Simulation summary

crystal, symmetry, functional, result
Ca₂GaAl₂, #12, BEEF-vdW, electronic density of states near the Fermi level (within about 0.2 eV) 0.463 states/eV per atom
Y₆C₂Bi₃, #139, r2SCAN+rVV10, real relative permittivity (n² − k²) at 633 nm 11; imaginary part of the dielectric constant at a wavelength of 633 nm 9.1